DFT results

r2SCAN gives Sn4Ni2La3 (space group C2/m) a mean imaginary part of the interband dielectric function from 800 to 2500 nm of 26.
r2SCAN gives MnCo3Ga4 (space group P4/mmm) a mean imaginary part of the interband dielectric function from 800 to 2500 nm of 25.
r2SCAN gives Ga2RuLa2 (space group C2/m) a mean imaginary part of the interband dielectric function from 800 to 2500 nm of 39.
r2SCAN predicts that ordered Cu3Sn0.5Si0.5 (space group Pmm2) has a mean imaginary part of the interband dielectric function from 800 to 2500 nm of 23.
r2SCAN gives Ca3Ni7C2 (space group R-3m) a mean imaginary part of the interband dielectric function from 800 to 2500 nm of 36.
r2SCAN predicts that CuIrLaSi2 (space group I-4m2) has a mean imaginary part of the interband dielectric function from 800 to 2500 nm of 34.
r2SCAN gives InIr4B4 (space group P42/n) a mean imaginary part of the interband dielectric function from 800 to 2500 nm of 24.
r2SCAN predicts that Zr4RhBi2 (space group I4/mcm) has a mean imaginary part of the interband dielectric function from 800 to 2500 nm of 34.